DFT results

Na₂Pd₃O₄ (space group Immm, No. 71) by DFT-r2SCAN → mean Na on-site force constant 62 N/m, mean Pd on-site force constant 328 N/m, mean O on-site force constant 207 N/m
NbRu2Ir (space group P4/mmm), (001) surface, ending in NbIr over 2 Ru by DFT-r2SCAN → vacuum work function 4.80 eV
Pt₂AuHg₃ (space group P4/mmm, No. 123), external pressure of 3 GPa by DFT-r2SCAN (remark: without LO-TO splitting) → highest phonon wavenumber at q = 0 (without LO–TO splitting) 145 1/cm
ZrSeS (space group P2₁/m, No. 11), T = 600 K by r2SCAN+rVV10 → median phonon mean free path for heat conduction 26 nm, κ-weighted median phonon speed 3.0 km/s, median τph (heat carriers) 10 ps
Sc₆RuTe₂(101̄0) surface (space group P6̄2m, No. 189) by DFT-r2SCAN → surface energy per unit area 0.73 J m-2
CdGeAsP (space group I2₁2₁2₁, No. 24) by DFT-r2SCAN → EFG Vzz (As) -17.3 ×10²¹ V/m², electric field gradient asymmetry η at the arsenic nucleus 0.77, As quadrupolar coupling magnitude 130 MHz, max. NQR freq. (As) 71.4 MHz, EFG Vzz (P) -7.28 ×10²¹ V/m², electric field gradient asymmetry η at the phosphorus nucleus 0.75
MnSb₂F₁₂ (space group P1̄, No. 2) by r2SCAN+U+rVV10 → Mn RMS displacement per axis at 0 K 0.048 Å, Sb RMS displacement per axis at 0 K 0.038 Å, F RMS displacement per axis at 0 K 0.068 Å
amorphous Co₇₀W₅B₂₅ (at.%) by DFT-r2SCAN (remark: a learned potential made the glass) → mass density ρm 9.12 g cm⁻³
CsCl-type dysprosium monoantimonide by r2SCAN+rVV10 → real permittivity ε′ at 633 nm 6.2, imaginary part of the dielectric function at 633 nm 5.7
NiRhSn₄ (space group P4/mmm, No. 123) by DFT-r2SCAN → Drude plasma energy ħΩ_p 5.27 eV, Fermi-surface rms average of vF 7.63 ×10⁵ m/s, ρλ 15.3 ×10⁻¹⁶ Ω m², lowest plasma frequency ωp 4.62 eV, maximum plasma energy ħω_p 5.56 eV, ρλ along the most favorable axis 13.8 ×10⁻¹⁶ Ω m²
La₃CoNi (space group C2/m, No. 12) by DFT-r2SCAN → mean atomic spin moment of cobalt including its induced spin density 0.46 μB
silver plumbite (space group C2/c, No. 15), (010) plane strained biaxially by -2.4% by DFT-PBEsol → frequency of the lowest Γ-point optical mode (negative values denote imaginary frequencies) 33.71 1/cm, mean clamped-ion dielectric constant 8.335, orientationally averaged refractive index in the long-wavelength limit 2.887
GaAl₂As₂Bi (space group Cm, No. 8) by DFT-HSE06 → calculated direct band gap 0.854 eV
TlCd(NO₂)₃ (space group R3, No. 146) by DFT-r2SCAN → phonon free energy Fph(50 K) 80 meV per atom, phonon free energy Fph(100 K) 76 meV per atom, phonon free energy Fph(200 K) 59 meV per atom, phonon free energy Fph(298 K) 34 meV per atom, phonon free energy Fph(600 K) -78 meV per atom, phonon free energy Fph(1000 K) -276 meV per atom
K2SnSbH (space group P21/m), 119Sn Mössbauer spectrum by r2SCAN+rVV10 → Sn isomer shift δ (vs. CaSnO₃ or SnO₂) 2.24 mm/s, Sn quadrupole splitting 1.35 mm/s, EFG Vzz (Sn) -16.3 ×10²¹ V/m², electric field gradient asymmetry η at the tin nucleus 0.09
silver indium disulfide (space group Pna2₁, No. 33), In_Ag by r2SCAN with HSE06 band edges → unpaired electron count at charge +2 0.00, unpaired electron count at charge +1 1, unpaired electron count at charge 0 0.00
HfNbN₂ (space group Pbcm, No. 57) by DFT-r2SCAN → 450 nm reflectance 39 %, 550 nm reflectance 38 %, 633 nm reflectance 34 %, 650 nm reflectance 34 %
SrTcBr₆ (space group C2/m, No. 12) by r2SCAN+rVV10 → EFG Vzz (Sr) -5.42 ×10²¹ V/m², electric field gradient asymmetry η at the strontium nucleus 0.31, Sr quadrupolar coupling magnitude 39.9 MHz, max. NQR freq. (Sr) 6.60 MHz, EFG Vzz (Tc) -0.73 ×10²¹ V/m², electric field gradient asymmetry η at the technetium nucleus 0.92
RhTe6I3 (space group R-3c), interstitial H by r2SCAN+rVV10 with HSE06 band edges → E(+1/0) - E_VBM 1.02 eV, E_CBM - E(+1/0) 0.41 eV, E(0/-1) - E_VBM 1.02 eV, E_CBM - E(0/-1) 0.41 eV
RhAsP (space group P2₁, No. 4) by DFT-r2SCAN → 4d orbital population per Rh atom (occupied states) 8.1, occupied Rh 4d band center relative to the valence band maximum -3.40 eV, 4s orbital population per As atom (occupied states) 1.7, occupied As 4s band center relative to the valence band maximum -11.20 eV, 4p orbital population per As atom (occupied states) 3.3, occupied As 4p band center relative to the valence band maximum -3.71 eV
Zn₂(O₂)(SeO₄)₂ (space group P2₁/c, No. 14) by DFT-r2SCAN → VB1–VB2 splitting in the spin channel of the VBM 0.00 eV, energy distance to the opposite-spin VBM 0.41 eV
Cs2LiEuCl6 (space group Fm-3m) by r2SCAN+rVV10 → VB1–VB2 splitting in the spin channel of the VBM 0.00 eV, energy distance to the opposite-spin VBM 0.17 eV
MgCd₂Te₃(010) surface (space group Imm2, No. 44) by r2SCAN+rVV10 → surface energy per unit area 0.41 J m-2
rock-salt scandium monoselenide, I_Se, on 1 of 16 sublattice sites by BEEF-vdW → density of states N(E) averaged over approximately EF ± 0.4 eV 0.710 states/eV per atom